First-principles data

Formula  Space group  System  Method  Remark  Result
Ti8ON4  P-4m2  -  DFT-r2SCAN  -  V_zz(O) 0.86 ×10²¹ V/m²; O-site field-gradient asymmetry parameter 0.00; O quadrupolar coupling magnitude 0.532 MHz; maximum oxygen nuclear quadrupole resonance (NQR) frequency 0.160 MHz
BC8 elemental silicon  -  -  DFT (LDA)  -  min. optical phonon freq. at Γ (imag. as negative) 153.1 cm-1
Ti8Sb  I4/mmm  -  DFT-r2SCAN  -  average Bader volume of Ti 16.1 Å^3; average Bader volume of Sb 29.2 Å^3
AcThRh2  Pmmn  -  DFT-r2SCAN  -  weighted surface energy of the Wulff shape 0.82 J m⁻²; relative area of the most exposed facet family in the Wulff construction 38 %; flatness of the equilibrium crystal shape 1.7; elongation of the equilibrium morphology 1.02; degree of sphericity of the equilibrium crystal habit 0.87; energy of formation for a particle 5 nanometres in size -0.680 eV/atom
KErP2S7  P21/c  -  DFT-r2SCAN  4f levels left out  theoretical smallest valence-to-conduction band separation at the same k-point 3.07 eV
Ta2MnSe4  C2/m  spins 120° spiral  optB86b-vdW  -  theoretical band gap E_g 0.0 eV
LaPdGa2  Cmmm  -  DFT-r2SCAN  -  CIE 1976 lightness 77; CIELAB red-green coordinate a* 3; CIELAB yellow-blue coordinate b* 8; chroma C* 9
CdZnSe2  Cm  -  HSE06 + SOC  -  undoped conductivity σ divided by scattering time τ at 900 K 7.7e-05 ×10¹⁸ per Ω m s